Q: What does r²SCAN+U give for V3O5F3 [Cc]?
A: The valence band effective density of states Nv at 300 K is 4.3e+20 per cm³, the valence-band separation Ev1 − Ev2 within the VBM spin channel is 0.01 eV and the splitting between the highest spin-up and highest spin-down valence states is 1.72 eV.

Task: estimate the r²SCAN+rVV10 result for C30H38N6O2 [P-1].
Answer: me* at 2° from a 0.82 m_e, electron effective mass along [01−1] 9.3 m_e and effective electron mass at 21° to the [011] direction 30 m_e